Crystal	Symmetry	Case	Method	Remark	Result
orthorhombic WO$_{3}$	Pbcn	chlorine incorporated on the oxygen sublattice (ClO), site 8d at 0.22 0.49 0.01, in the growth that favours it most	r2SCAN with HSE06 band edges	further charges may be stable	formation energy in the +1 charge state with the Fermi level at the valence band maximum -1.72 eV
Y6Ni2Al	Immm	-	r2SCAN meta-GGA	-	bulk modulus 60 GPa